First-principles data

According to r²SCAN, MoNi8Ir2 (P-1) has a magnetization of 0.42 T and a spin polarisation at the Fermi level of -33 %.
According to r2SCAN+rVV10, NiMn2Te6 (P-31m, no. 162) has a magnetization of 0.34 T and a spin polarisation at the Fermi level of 59 %.
According to r²SCAN, Na3Mn3FeS8 (R-3m, no. 166) has a magnetization of 0.25 T and a spin polarisation at the Fermi level of 67 %.
According to r²SCAN, CoNi14Ru (Amm2) has a magnetization of 0.91 T and a spin polarisation at the Fermi level of -71 %.
At the r²SCAN level, Mn2Pd9As (P4/mmm) shows a magnetization of 0.64 T and a spin polarisation at the Fermi level of -21 %.
According to r2SCAN+U, Al2PuAmO6 (I-42m, no. 121) has a magnetization of 1.21 T and a spin polarisation at the Fermi level of 100 %.
At the r²SCAN level, GdThPd2 (Amm2) shows a magnetization of 0.92 T and a spin polarisation at the Fermi level of 4 %.
At the r2SCAN+rVV10 level, Np2OBr8 (Immm, no. 71) shows a magnetization of 0.12 T.
According to r2SCAN+U+rVV10, NaCu2HgCl6 (C2/c, no. 15) has a magnetization of 0.049 T and a spin polarisation at the Fermi level of -100 %.
According to r²SCAN, Li2NpPuF8 (I-4) has a magnetization of 0.073 T.